Computed values

We ran r²SCAN on SrMgPd4Sb2 (space group R-3m) and found that its E_above_hull is 75 meV per atom, its energy of cohesion is 3.82 eV per atom, its N(E_F) is 0.39 per eV per atom, its band-structure Sommerfeld coefficient γ_band is 7.44 mJ/(mol K²), its crystal density is 7.98 g cm⁻³ and its SOC-corrected formation energy is -0.686 eV per atom. We ran r²SCAN on Sr4SSe3 (space group P4/mmm) and found that its S_298.15 is 311.28 J/(mol K). We ran r2SCAN, harmonic on LaNiGe3 (space group Cmmm) and found that its upper bound over lower bound of the lowest forbidden phonon frequency range (DFT-r2SCAN, 1 if there is none) is 1.05, its E_ZPE (r2SCAN) is 28.4 meV per atom and its harmonic vibrational entropy at 298 K from r2SCAN is 177.5 J/(mol K). When CoLa2NZn (space group P4/mmm) is calculated with r²SCAN, the E_above_hull is 111 meV per atom, the energy of cohesion is 4.41 eV per atom, the N(E_F) is 0.49 per eV per atom, the band-structure Sommerfeld coefficient γ_band is 5.80 mJ/(mol K²) and the crystal density is 6.77 g cm⁻³. When La3P4Y (space group Pm-3m) is calculated with PBEsol, the average linear thermal expansion coefficient at 300 K is 9.407 10⁻⁶/K, the macroscopic Grüneisen parameter at 300 K is 1.490, the isobaric heat capacity C_p at T = 300 K is 189.28 J/(mol K) and the S_298.15 is 256.80 J/(mol K). We ran r²SCAN on B4Nb (space group P63/mmc) and found that its lowest q = 0 optical phonon frequency ν_opt (minus sign if imaginary) is 128.9 cm-1, its average linear thermal expansion coefficient at 300 K is 5.152 10⁻⁶/K, its macroscopic Grüneisen parameter at 300 K is 1.303, its isobaric heat capacity C_p at T = 300 K is 78.00 J/(mol K) and its S_298.15 is 56.20 J/(mol K). When Al6Cr (space group Cmcm) is calculated with r²SCAN, the E_above_hull is 80 meV per atom, the energy of cohesion is 3.61 eV per atom, the N(E_F) is 0.40 per eV per atom, the band-structure Sommerfeld coefficient γ_band is 6.51 mJ/(mol K²) and the crystal density is 3.23 g cm⁻³. We ran PBEsol+DMFT on Al2Mn2NiTi2V (space group P-4m2) and found that its electronic specific heat coefficient C_el/T is 73.408 mJ/(mol K²). We ran PBEsol+DMFT on Ca6NiSb2 (space group P-62m) and found that its electronic specific heat coefficient C_el/T is 13.824 mJ/(mol K²). When CaIr3Ti2 (space group P4/mmm) is calculated with PBEsol+DMFT, the electronic specific heat coefficient C_el/T is 7.218 mJ/(mol K²). When LiCdBO3 (space group P-1) is calculated with r²SCAN, the constant-volume heat capacity (Cv, 50 K) is 17.4 J/(mol K), the constant-volume heat capacity (Cv, 100 K) is 41.4 J/(mol K), the constant-volume heat capacity (Cv, 200 K) is 77.4 J/(mol K), the constant-volume heat capacity (Cv, 298 K) is 99.0 J/(mol K), the constant-volume heat capacity (Cv, 600 K) is 129.6 J/(mol K) and the constant-volume heat capacity (Cv, 1000 K) is 141.0 J/(mol K). We ran r²SCAN on CaLaMgZn (space group P4mm) and found that its E_above_hull is 35 meV per atom, its energy of cohesion is 2.49 eV per atom, its N(E_F) is 0.88 per eV per atom, its band-structure Sommerfeld coefficient γ_band is 8.36 mJ/(mol K²) and its crystal density is 3.92 g cm⁻³. We ran r2SCAN+rVV10 on Cd2Eu2KSb3 (space group Pnma) and found that its E_above_hull is 0.0 meV per atom, its energy of cohesion is 2.94 eV per atom, its N(E_F) is 0.11 per eV per atom, its band-structure Sommerfeld coefficient γ_band is 2.00 mJ/(mol K²), its crystal density is 6.43 g cm⁻³ and its SOC-corrected formation energy is -0.845 eV per atom. When AuGaZn6 (space group P-1) is calculated with r²SCAN, the E_above_hull is 59 meV per atom, the energy of cohesion is 1.92 eV per atom, the N(E_F) is 0.24 per eV per atom, the band-structure Sommerfeld coefficient γ_band is 4.56 mJ/(mol K²), the crystal density is 8.65 g cm⁻³ and the SOC-corrected formation energy is -0.036 eV per atom. We ran PBEsol+DMFT on CaNi4AsP2 (space group P4/mmm) and found that its electronic specific heat coefficient C_el/T is 13.808 mJ/(mol K²). When CaB2O4 (calcium metaborate) (space group P21/c) is calculated with r2SCAN, harmonic, at constant volume, the harmonic heat capacity C_V at 298 K (r2SCAN) is 96.6 J/(mol K). In experiments on CaB2O4 (Pbcn), the heat capacity is 103.98 J/(mol K) (single crystal, 298 K). We ran r²SCAN on CaGeS2 (space group Pmc21) and found that its S_vib(50 K) is 11.2 J/(mol K), its S_vib(100 K) is 39.6 J/(mol K), its S_vib(200 K) is 90.0 J/(mol K), its S_vib(298 K) is 125.6 J/(mol K), its S_vib(600 K) is 192.8 J/(mol K) and its S_vib(1000 K) is 243.2 J/(mol K). When AgCa3MgPd2 (space group Cmcm) is calculated with r2SCAN, harmonic, at constant volume, the harmonic heat capacity C_V at 298 K (r2SCAN) is 167.3 J/(mol K). When Hg2MgTe3 (space group Cmc21) is calculated with r2SCAN+rVV10, the S_vib(50 K) is 78.0 J/(mol K), the S_vib(100 K) is 147.0 J/(mol K), the S_vib(200 K) is 237.6 J/(mol K), the S_vib(298 K) is 294.6 J/(mol K), the S_vib(600 K) is 397.2 J/(mol K) and the S_vib(1000 K) is 473.4 J/(mol K). When In3La3Ni2 (space group C2/m) is calculated with r²SCAN, the E_above_hull is 23 meV per atom, the energy of cohesion is 4.09 eV per atom, the N(E_F) is 0.61 per eV per atom, the band-structure Sommerfeld coefficient γ_band is 11.52 mJ/(mol K²) and the crystal density is 7.30 g cm⁻³. When Ir9NbTi2 (space group P-3m1) is calculated with PET-OMAD-S (machine-learned potential), the average linear thermal expansion coefficient at 300 K is 7.667 10⁻⁶/K, the macroscopic Grüneisen parameter at 300 K is 2.455, the isobaric heat capacity C_p at T = 300 K is 289.0 J/(mol K) and the S_298.15 is 398.4 J/(mol K). We ran r²SCAN on CeCoSiN (space group P4/nmm) and found that its E_above_hull is 0.0 meV per atom, its energy of cohesion is 5.69 eV per atom, its N(E_F) is 0.48 per eV per atom, its band-structure Sommerfeld coefficient γ_band is 4.56 mJ/(mol K²) and its crystal density is 7.04 g cm⁻³. We ran r²SCAN on CaNi4P2 (space group P42/mnm) and found that its E_above_hull is 17 meV per atom, its energy of cohesion is 4.64 eV per atom, its N(E_F) is 0.63 per eV per atom, its band-structure Sommerfeld coefficient γ_band is 10.29 mJ/(mol K²) and its crystal density is 6.28 g cm⁻³. We ran r²SCAN on Na2CN2 (space group C2/m) and found that its constant-volume heat capacity (Cv, 50 K) is 14.5 J/(mol K), its constant-volume heat capacity (Cv, 100 K) is 48.5 J/(mol K), its constant-volume heat capacity (Cv, 200 K) is 79.5 J/(mol K), its constant-volume heat capacity (Cv, 298 K) is 92.0 J/(mol K), its constant-volume heat capacity (Cv, 600 K) is 108.5 J/(mol K) and its constant-volume heat capacity (Cv, 1000 K) is 116.5 J/(mol K). When AlGa2InP4 (space group I-4) is calculated with r²SCAN, the lowest q = 0 optical phonon frequency ν_opt (minus sign if imaginary) is 101.5 cm-1, the average linear thermal expansion coefficient at 300 K is 4.413 10⁻⁶/K, the macroscopic Grüneisen parameter at 300 K is 0.662, the isobaric heat capacity C_p at T = 300 K is 173.52 J/(mol K) and the S_298.15 is 204.24 J/(mol K). When Ir2OY6 (space group P21/c) is calculated with r²SCAN, the E_above_hull is 28 meV per atom, the energy of cohesion is 5.87 eV per atom, the N(E_F) is 0.76 per eV per atom, the band-structure Sommerfeld coefficient γ_band is 16.11 mJ/(mol K²), the crystal density is 7.31 g cm⁻³ and the SOC-corrected formation energy is -1.218 eV per atom. When CuNb3O8 (space group P-1) is calculated with r2SCAN, harmonic, at constant volume, the harmonic heat capacity C_V at 298 K (r2SCAN) is 227 J/(mol K). We ran PBEsol+DMFT on the β-cobalt (111) surface (Co) (18.0 Å thick film) and found that its electronic specific heat coefficient C_el/T is 12.88 mJ/(mol K²). We ran PBEsol+DMFT on Ti2CSi (space group Imm2) and found that its electronic specific heat coefficient C_el/T is 11.772 mJ/(mol K²). When Ge3O8Ti (space group Pmmm) is calculated with PBEsol, the lowest q = 0 optical phonon frequency ν_opt (minus sign if imaginary) is 114.5 cm-1, the average linear thermal expansion coefficient at 300 K is 5.663 10⁻⁶/K, the macroscopic Grüneisen parameter at 300 K is 1.233, the isobaric heat capacity C_p at T = 300 K is 214.1 J/(mol K) and the S_298.15 is 179.4 J/(mol K). We ran r2SCAN, harmonic, at constant volume on CSiV2 (space group P63/mmc) and found that its harmonic heat capacity C_V at 298 K (r2SCAN) is 75.2 J/(mol K). When AuGaPd (space group P-62m) is calculated with r²SCAN, the E_above_hull is 0.0 meV per atom, the energy of cohesion is 3.90 eV per atom, the N(E_F) is 0.18 per eV per atom, the band-structure Sommerfeld coefficient γ_band is 1.29 mJ/(mol K²), the crystal density is 13.1 g cm⁻³ and the SOC-corrected formation energy is -0.444 eV per atom.